Calculated properties

HSE06 + spin-orbit coupling run on Ca2 Ge1 N4 Si1 (I-4), positive charge carriers (holes) finished: maximum power factor divided by relaxation time at 300 K = 29 ×10¹⁰ W/(m K² s), maximum power factor divided by relaxation time at 600 K = 50 ×10¹⁰ W/(m K² s), maximum power factor divided by relaxation time at 900 K = 53 ×10¹⁰ W/(m K² s)
DFT-r2SCAN run on BaCuMgF7 (P21/c), at 600 K finished: third-order force as a percentage of the second-order force for classical thermal displacements = 27, four-phonon scattering as a percentage of all scattering of heat-carrying phonons = 11, wave-like tunneling share of κL in percent = 40
DFT-r2SCAN run on lanthanum palladium silicide (La2Pd21Si6) (Fm-3m) finished: PDOS(EF) of lanthanum 5d orbitals per eV per atom of La = 0.36, PDOS(EF) of lanthanum 4f orbitals per eV per atom of La = 0.067, PDOS(EF) of palladium 4d orbitals per eV per atom of Pd = 0.28, PDOS(EF) of silicon 3p orbitals per eV per atom of Si = 0.56
GFN1-xTB (tight binding) run on MgTi2O4 (Fd-3m), +2% uniaxial strain along [001] finished: lowest zone-centre optic mode frequency (negative when imaginary) = 67.20 cm⁻¹
r2SCAN + spin-orbit coupling run on calcium tantalum oxide (Ca4Ta6O19) (I23), positive charge carriers (holes) finished: Seebeck coefficient (1e+18 cm⁻³ doping, 600 K) = 789 uV/K, Seebeck coefficient (1e+19 cm⁻³ doping, 600 K) = 591 uV/K, Seebeck coefficient (1e+20 cm⁻³ doping, 600 K) = 394 uV/K, Seebeck coefficient (1e+21 cm⁻³ doping, 600 K) = 204 uV/K
PBEsol+DMFT run on MnTe2 (manganese ditelluride) (P-3m1) finished: largest persistent d-electron local moment in the paramagnet = 3.310 Bohr magnetons, maximum short-time (τ = 0) d-shell moment = 3.507 Bohr magnetons
MACE-MPA-0+D3(BJ) (machine-learned potential) run on P3 S2 Sb1 Se4 (Cm) finished: volume per atom = 24 Å3/atom
DFT-r2SCAN run on B7N3As2Sb2 (R3m) finished: theoretical density = 5.174 g/cm3, avg. NN distance rNN = 1.810 Å, a = 3.227 Å, c = 54.54 Å, ⟨d⟩ from the N site to its 4 NNs = 1.830 Å
r2SCAN+rVV10 run on P63/mmc Nd(0001) on Pna21 BeSiN2(100) (remark: this method failed a lab check: work of separation) finished: ideal work of separation (W_sep) = 2.71 J m⁻²
DFT-r2SCAN run on lanthanum thorium nitride (La3ThN4) (Cmmm) finished: imaginary part of the dielectric constant due to interband transitions at 3 eV = 3.1, imaginary part of the dielectric constant due to interband transitions at 5 eV = 5.6
r2SCAN with HSE06 band edges run on Ta-Fe-Pt-Sn compound Ta2FePtSn2 (I-42d), Fe monovacancy, in the growth that favours it most (remark: further charges may be stable) finished: defect formation enthalpy with the Fermi energy at midgap = 2.80 eV
r2SCAN+U run on MgNiFe4O8 (C2/m), at 300 K finished: κL along a in a single 100 nm grain = 10 W/m-K, b-axis lattice thermal conductivity of a single 100 nm grain = 12 W/m-K, κL along c in a single 100 nm grain = 10 W/m-K
r2SCAN+rVV10 shifted to the HSE06 gap run on C2H8NCl (P21/m) finished: static refractive index n(0) = 1.61, clamped-ion dielectric permittivity ε(∞) = 2.58, index of refraction at 589 nm = 1.62, birefringence in the long-wavelength limit = 0.045, 589 nm birefringence = 0.048, Abbe no. = 59
r2SCAN+U run on C2 Cs1 Mn1 O6 (P-1) finished: O 2p electron count per atom (filled states) = 4.8, O 2p-band center vs. VBM (occupied states) = -3.67 eV
r2SCAN+rVV10 run on niobium palladium selenide (Nb2PdSe6) (C2/m) finished: ρλ along the worst axis = 804 ×10⁻¹⁶ Ω m²
DFT-PBEsol run on CaCuFeP2 (I-4m2) (remark: not the ground state) finished: vt (polycrystal) = 3.864 km s⁻¹, θD from elastic constants = 522.3 K
DFT-HSE06 run on magnesium cadmium arsenide (MgCd5As4) (I41/a) finished: calculated smallest direct band-gap energy Eg,dir = 0.44 eV
SevenNet-0 (machine-learned potential) run on titanium niobium oxide (TiNbO4) (I-4m2), -2% uniaxial strain along [001] finished: lowest zone-centre optic mode frequency (negative when imaginary) = 75.79 cm⁻¹
r2SCAN shifted to the HSE06 gap run on calcium silver antimonide (CaAgSb) (Pnma) finished: calculated energy difference ΔE (absorption onset minus band gap) = 0.78 eV, photon energy hν at the 10 per micron onset of direct absorption = 1.76 eV, α at 589 nm (direct transitions only) = 23 per μm, theoretical maximum power conversion efficiency of a 0.5 μm thick solar cell from direct absorption = 6.3 %
DFT-r2SCAN run on strontium tantalum oxide (Sr3Ta2O8) (C2/c) finished: highest polar LO phonon frequency = 778 cm⁻¹
DFT-r2SCAN run on silver scandium aluminum selenide (Ag3Sc3AlSe8) (R-3m) finished: N(EF) = 0.28 per eV per atom
r2SCAN+rVV10 and HSE06 run on F2 O1 Ru1 (Immm) finished: highest polar LO phonon frequency = 992 cm⁻¹
optB88-vdW run on Ga5 P3 Sb2 (R3m), on the lattice of In5P3Sb2 finished: calculated VBM–CBM gap = 0.0 eV
r2SCAN+rVV10 and r2SCAN run on As2 B1 Rb3 (C2/c) finished: electron polaron coupling constant α = 2.33, electron polaron binding energy Ep = 39 meV, polaron effective mass m*p (electron) = 0.78 mₑ, hole Fröhlich coupling constant = 4.61, polaron binding energy Ep (holes) = 80 meV, hole polaron effective mass = 6.9 mₑ